First-principles data

Task: estimate the r2SCAN result for tetragonal Ba2Ga3Al5 in P-4m2.
Answer: mean interband ε2 from 800 to 2500 nm 26

Task: estimate the PET-OMat-S+D3(BJ) (machine-learned potential) result for an atomically thin sheet of monoclinic CuSe2Cl in P21/c (number of layers: 1).
Answer: cleavage energy 0.38 J/m²

Task: estimate the r2SCAN+U result for monoclinic Ba4CaCu2Cr4F28 in C2.
Answer: nearest neighbours (Cr–F) 1.77 Å, nearest neighbours (Cu–F) 1.82 Å, nearest neighbours (Ca–F) 2.27 Å and nearest neighbours (Ba–F) 2.64 Å

Task: estimate the r2SCAN result for triclinic Mg2Au6ZnAl in P-1.
Answer: unscreened plasma energy of free electrons 6.57 eV, least unscreened plasma energy over polarisations 5.83 eV, plasmonic quality −ε1/ε2 at 633 nm 1.0, sunlight absorbed by an opaque piece 25 %, daylight through a 10 nm film 26 % and width of hyperbolic range 0.00 eV

Q: What does r2SCAN give for cubic Y3ZnN in Pm-3m?
A: The wavelength (dip in reflectance) is 690 nm and the reflectance (dip in reflectance) is 37 %.

Task: estimate the r2SCAN result for tetragonal ScNi9Sn2 in P4/mmm.
Answer: calculated band gap with spin-orbit coupling 0.00 eV

Q: What does r2SCAN give for hexagonal Sc9NbGe6 in P-6 (near configuration)?
A: The shortest distance between the two Nb atoms is 2.701 Å.

Q: What does LDA give for tetragonal CaPdAlSi2 in I-4m2?
A: The density of states within about 0.2 eV of the Fermi level is 0.223 states/eV per atom.

Q: What does PBEsol give for Cd5Hg3Se6Te2 in R3m (-1.5% uniaxial strain along [1-100])?
A: The calculated band gap is 0.00 eV.

Q: What does r2SCAN give for the 193Ir Mössbauer spectrum of Y2CoIr3Ge4 in P-4m2?
A: The mean isomer shift against Ir metal is 0.60 mm/s.

Task: estimate the r2SCAN result for rhombohedral Ag4SnP10 in R3m.
Answer: colour CIELAB (L*) 69, colour CIELAB (a*) -3, colour CIELAB (b*) 1 and colour CIELAB (C*) 3

Q: What does r2SCAN give for tetragonal RaLaMgRuO6 in I-4?
A: The distance to the next valence band of its spin is 0.03 eV.

Task: estimate the r2SCAN+rVV10 with HSE06 band edges result for R-3 YI3(0001) on P63/mmc BN(0001).
Answer: valence offset (film less substrate) 0.05 eV and conduction offset (film less substrate) -2.09 eV

Q: What does LDA give for orthorhombic In3GaP3As in Amm2 (remark: doubtful: it includes the strain energy of another functional's geometry)?
A: The formation energy is -0.24 eV per atom.

Task: estimate the HSE06 result for NaSrCrO4 in P21/m.
Answer: calculated band gap 2.49 eV

Q: What does r2SCAN give for the orthorhombic VCrB2 (001) surface in Amm2 (NM calculation)?
A: The surface energy is 3.73 J/m².

Task: estimate the r2SCAN result for defect chalcopyrite zinc gallium sulfide (at T = 300 K).
Answer: median free path (heat carriers) 180 nm, median speed (heat carriers) 2.9 km/s and median lifetime (heat carriers) 57 ps

Task: estimate the HSE06 result for hexagonal terbium indate in P63cm (remark: 4f levels left out).
Answer: calculated band gap 3.56 eV

Q: What does r2SCAN give for tetragonal BeCdSi2As4 in I-4 (remark: signs depend on the cell's orientation)?
A: The second-harmonic coefficient (d14) is -70.7 pm/V and the second-harmonic coefficient (d31) is -8.23 pm/V.

Q: What does r2SCAN+D3(BJ) give for a sheet of As3Se4 in R-3m (1 layer)?
A: The formation energy is 0.05 eV per atom.

Task: estimate the M06-2X result for orthorhombic Hg4S3Se in Pmn21.
Answer: calculated smallest direct gap 2.766 eV

Task: estimate the r2SCAN result for monoclinic silver bismuth tungstate in C2/m.
Answer: field gradient Vzz (Ag) -10.7 ×10²¹ V/m², field gradient's asymmetry (Ag) 0.17, field gradient Vzz (Bi) 6.54 ×10²¹ V/m², field gradient's asymmetry (Bi) 0.98, quadrupole coupling size (Bi) 66.7 MHz and highest NQR line (Bi) 10.2 MHz

Q: What does r2SCAN+U+rVV10 give for tetragonal CrSn2O6 in P42/mnm?
A: The volume is 11.1 Å³ per atom.

Q: What does r2SCAN give for monoclinic La2AlGe2 in C2/c?
A: The mean spins with what they induce (La) is 0.32 μB.

Task: estimate the r2SCAN result for amorphous Zr51Mo49 alloy (remark: a learned potential made the glass).
Answer: Kubo-Greenwood resistivity at 300 K 130 μΩ cm

Q: What does r2SCAN+rVV10 give for Bi3Te2Se in P-3m1?
A: The shear modulus is 19.3 GPa, the Young's modulus is 48.7 GPa, the Poisson ratio is 0.26, the density is 8.01 g/cm³, the hydrostatic bulk modulus is 31.0 GPa and the universal anisotropy index is 2.2.

Q: What does r2SCAN give for Ti2NbRe in Fm-3m?
A: The chroma C* is 3, the lightness L* is 75, the redness a* is 1, the yellowness b* is -3, the least plasma energy over polarisations is 5.26 eV and the ratio of the second-greatest to the greatest of the three principal plasma energies is 0.96.

Task: estimate the r2SCAN result for rhombohedral Li2MgPd4Al in R-3m.
Answer: volume 13.8 Å³ per atom

Task: estimate the r2SCAN result for tetragonal Zr8Al in I4/mmm.
Answer: electrons per atom (filled shells, Zr 4d) 3.1, band centre from the Fermi level (filled shells, Zr 4d) -1.36 eV, electrons per atom (filled shells, Al 3p) 2.5 and band centre from the Fermi level (filled shells, Al 3p) -2.05 eV

Task: estimate the r2SCAN+D3(BJ) result for trigonal TaZr2S2Se4 in P3m1.
Answer: formation energy -1.28 eV per atom

Q: What does optB88-vdW give for LiZnBO3 in P-1?
A: The calculated widest gap near the Fermi level is 3.796 eV and the calculated gap between filled and empty levels is 3.796 eV.

Q: What does r2SCAN+rVV10 with HSE06 band edges give for P63/mmc GaS(0001) on P63mc InN(0001)A?
A: The valence offset (film less substrate) is -0.02 eV and the conduction offset (film less substrate) is 1.57 eV.